Calculated properties

* RbSO₃F (Pnma, #62): r2SCAN meta-GGA me* (DOS) 0.56 m_0, CB effective density of states at 300 K 1.1e+19 cm⁻³, gap to the next-higher conduction band 1.41 eV, mh 18 m_0, mh* (DOS) 18 m_0, effective density of states in the valence band at 300 K 2e+21 cm⁻³
* TlHCl₄ (C2/c, #15): r2SCAN+rVV10 distance to the convex hull 54 meV per atom, cohesion energy 2.44 eV per atom, density ρ 3.44 g cm⁻³, formation energy per atom including spin-orbit coupling -0.767 eV per atom
* titanium monoxide (P1, #1): r2SCAN+U 3d-projected electron count per Ti site in the occupied bands 2.5, occupied Ti 3d band centre relative to EF -2.79 eV, 2p-projected electron count per O site in the occupied bands 5.0, occupied O 2p band centre relative to EF -6.48 eV
* TaCoSi (P4₂/mmc, #131): r2SCAN meta-GGA atomic volume 15.1 Å³ per atom
* Mg₂MnIn₃S₈ (C2/m, #12), at 300 K: r2SCAN meta-GGA ω at 50% κph accumulation (100 nm grains) 51 cm⁻¹, ω at 90% κph accumulation (100 nm grains) 189 cm⁻¹
* LiNiFeF6 (P42nm): r2SCAN+U mean Ni spin moment together with the spin it induces in its surroundings 2 μ_B, mean Fe spin moment together with the spin it induces in its surroundings 5 μ_B
* La3Zn2 (I4/mmm): DFT (PBEsol) atomic volume 26.7 Å³ per atom
* AgCd₂GaS₄ (Pmn2₁, #31), europium substituting for cadmium: r2SCAN with HSE06 band edges N_unpaired (q = +1) 6, N_unpaired (q = 0) 7
* pyrochlore bismuth stannate (Fd-3m, #227): r2SCAN meta-GGA K0 176 GPa
* Dy₃AgGeS₇ (P6₃, #173), strontium substituting for silver: HSE06 hybrid DFT (remark: 4f levels left out) (1+/1-) thermodynamic transition level above the valence band edge 2.41 eV, (1+/1-) thermodynamic transition level below the conduction band edge 0.52 eV
* Pd₂AuF₆ (C2/m, #12): HSE06 hybrid DFT largest unsigned sphere-projected magnetic moment among gold sites 0.59 μ_B
* SrAl2Si2O8 (P-3c1): r2SCAN meta-GGA magnitude of the Al quadrupole coupling constant 3.35 MHz, highest-frequency Al NQR line 1.01 MHz, EFG Vzz (Si) -1.07 ×10²¹ V/m², Si quadrupolar asymmetry parameter ηQ 0.00
* HgZn3S2Se2 (Amm2): evGW0@PBEsol computed bandgap energy 1.44 eV
* Th3Am2O9 (I-4m2): r2SCAN meta-GGA m(Am) 5.32 μ_B
* Li₂CaAt₄ (C2/m, #12): HSE06 hybrid DFT computed direct band gap 3.58 eV, bandgap calculated with spin–orbit coupling (SOC) 2.62 eV, computed spin-orbit-corrected direct band-gap energy 2.62 eV
* TlPbRhF₆ (P-31c, #163): r2SCAN meta-GGA ΔEf -2.07 eV per atom